First-principles data

At the r2SCAN and HSE06 level, alpha-CuNaO4P shows a largest thickness-shear coupling k² of 0.4 %, a highest transverse thin-film piezoelectric coefficient e31,f of 0.14 C m⁻² and an energy-harvesting figure of merit FOM_max of 0.28 GPa.
According to r2SCAN+SOC, W2NiPt8 in C2/m has a magnetic anisotropy constant K of 0.91 MJ/m³, a magnetocrystalline anisotropy energy of 0.93 meV per magnetic atom and a magnetic polarization J (spin only) of 0.07 T.
According to DFT (r2SCAN), monoclinic lanthanum carbide in #15 has an ε″ (interband, 0.5 eV) of 45, an ε″ (interband, 0.75 eV) of 13, an ε″ (interband, 1 eV) of 5.0, an ε″ (interband, 1.25 eV) of 5.7, an ε″ (interband, 1.5 eV) of 8.0 and an ε″ (interband, 2 eV) of 2.1.
At the DFT (r2SCAN) level, colusite Cu13S16Sb3Ti shows an effective mass of electrons of 0.10 m_0.
According to r2SCAN shifted to the HSE06 gap, rhombohedral Cu4Hf7S16 (copper hafnium sulfide) in #160 has a long-wavelength index of refraction of 2.94, an electronic dielectric constant of 8.66, an index of refraction n for 589 nm light of 3.42, a long-wavelength birefringence of 0.026, a Δn(589 nm) of 0.034 and a direct absorption edge (α = 1 μm⁻¹) of 1.33 eV.
According to DFT (LDA), rhombohedral ordered K0.5Na0.5O3At in #146 (remark: doubtful) has a formation energy referenced to the R3c phases of KO3At and NaO3At of 16.06 meV per atom.
According to hybrid DFT (HSE06), monoclinic C5H9N9 in #11 has a calculated smallest valence-to-conduction band separation at the same k-point of 4.56 eV and a calculated band gap in the presence of spin-orbit coupling of 4.37 eV.
At the r2SCAN+rVV10 level, the 121Sb Mössbauer parameters of rhombohedral Cl6Li2SbTl in #148 shows a Sb isomer shift relative to InSb of -10.83 mm/s, a quadrupolar coupling constant at the Sb nucleus of -0.68 mm/s, a Vzz(Sb) of 1.56 ×10²¹ V/m² and a Sb-site field-gradient asymmetry parameter of 0.00.